zircon-type dysprosium chromate | r2SCAN meta-GGA | nearest neighbours (Cr–O): 1.69 Å | nearest neighbours (Dy–O): 2.30 Å
Au<sub>2</sub>AlGaS<sub>4</sub> (space group I-4) | r2SCAN+D4 | calculated smallest direct gap: 0.837 eV
monoclinic ZrO2 (space group P21/c), N on O's site next to Sc on Zr's site | HSE06 hybrid DFT | net spin moment (charge +1): 1 μB | net spin moment (charge -2): 0 μB
CoNi<sub>3</sub> (space group Imm2) | r2SCAN meta-GGA | volume: 11 Å³ per atom
MgCoZn<sub>11</sub> (space group P-1) | r2SCAN meta-GGA | lattice constant a: 5.021 Å | lattice constant b: 6.479 Å | lattice constant c: 6.656 Å
NaSrSb (space group F-43m) | PBEsol+D3 | energy of formation: -0.8 eV per atom
GaSnMoO6 (space group P42nm) | r2SCAN+U and HSE06 | largest shear thickness coupling k2: 0.2 % | largest clamped film e31f: 0.24 C/m² | largest harvesting figure: 0.25 GPa
SrGaNbO<sub>5</sub> (space group C2/c) | r2SCAN meta-GGA | energy above hull: 9 meV/atom | cohesive energy: 6.00 eV/atom | density: 5.02 g/cm³
rock-salt TaC (space group Fm-3m) | BEEF-vdW | density of states within about 0.4 eV of the Fermi level: 0.321 states/eV per atom
KLiTe2 (space group Pnma) | r2SCAN+rVV10 | energy above hull: 42 meV/atom | cohesive energy: 2.82 eV/atom | density: 3.93 g/cm³ | formation energy with spin-orbit coupling: -0.931 eV/atom
Nb3Se4 (space group C2/m) | r2SCAN meta-GGA (remark: metallic, and in good metals electrons carry most of the heat) | bulk over shear modulus: 1.63 | longitudinal sound speed: 4.91 km/s | transverse sound speed: 2.85 km/s | mean sound speed: 3.16 km/s | Debye temperature: 344 K | minimum lattice thermal conductivity: 0.79 W/(m K)
Y<sub>3</sub>ZrP<sub>4</sub> (space group Cmmm) | r2SCAN meta-GGA | volume: 22 Å³ per atom
Sr<sub>3</sub>Se<sub>2</sub>S (space group Cc) | Boltzmann equation in r2SCAN+rVV10 | ratio of the best direction's lattice thermal conductivity to the worst's at 300 K by the Boltzmann equation in r2SCAN: 1.13 | lattice thermal conductivity in its worst direction at 300 K by the Boltzmann equation in r2SCAN: 2.25 W/(m K) | mean width of the phonons, as a share of their frequency, at 300 K by the Boltzmann equation in r2SCAN: 2.02 % | mean lattice thermal conductivity at 300 K by the Boltzmann equation in r2SCAN: 2.42 W/(m K) | mean lattice thermal conductivity in r2SCAN with dispersion forces at 300 K in grains of 20 nm: 1.48 W/(m K)
Ti2Ni2SnSb (space group I-42d), at 600 K | r2SCAN meta-GGA | cubic forces at classical thermal displacements percent of harmonic: 22 | four phonon percent of heat carrying phonons scattering: 9 | tunnelling percent of conductivity: 6
Zr2TiPt3GeSi2 (space group Imm2), +0.75% shear strain between [010] and [001] | DFT (PBEsol) | static permittivity: 22
Sr<sub>3</sub>ScCrO<sub>6</sub> (space group R-3c) | r2SCAN+U | gap slope with pressure: -8.6 meV/GPa | calculated gap slope with log volume: 1.04 eV | calculated least direct gap slope with log volume: 0.96 eV | log moment slope with log volume: 0.12 | hydrostatic bulk modulus: 122 GPa
SrCa<sub>3</sub>Se<sub>4</sub> (space group P4/mmm) | r2SCAN+rVV10 | energy above hull: 18 meV/atom | cohesive energy: 4.76 eV/atom | density: 4.03 g/cm³
ScGaTeO6 (space group P-31c) | r2SCAN meta-GGA | mean Bader charge (Sc): 2.21 e | mean Bader charge (Ga): 2.02 e | mean Bader charge (Te): 3.46 e | mean Bader charge (O): -1.28 e
BaGd<sub>2</sub>Se<sub>4</sub> (space group Pnma), absolute temperature 300 K | r2SCAN+rVV10 | cubic forces at classical thermal displacements percent of harmonic: 19 | four phonon percent of heat carrying phonons scattering: 6 | tunnelling percent of conductivity: 8
Na<sub>4</sub>CaCd<sub>3</sub>Zr<sub>2</sub>O<sub>10</sub> (space group P-1), gap: HSE06, wavelength: 589, thickness: 500 | r2SCAN meta-GGA | calculated Kane energy of the transition across the least direct gap: 0.00 eV
PdCuGa (space group P3m1) | r2SCAN meta-GGA | elastic constant (C11): 255 GPa | elastic constant (C12): 135 GPa | elastic constant (C13): 95.7 GPa | elastic constant (C33): 222 GPa | elastic constant (C44): 42.7 GPa | elastic constant (C14): -26.7 GPa
Fe<sub>2</sub>VO<sub>3</sub>(PO<sub>4</sub>) (space group Cm) | r2SCAN+U | site moments (Fe): 3.44 μB | site moments (V): 0.13 μB
MgPtO<sub>3</sub> (space group R3c) | r2SCAN meta-GGA | static permittivity: 11
YGe<sub>3</sub> (space group Cmcm) | HSE06 hybrid DFT | lowest optical phonon at the zone centre (negative if imaginary): 59.87 cm⁻¹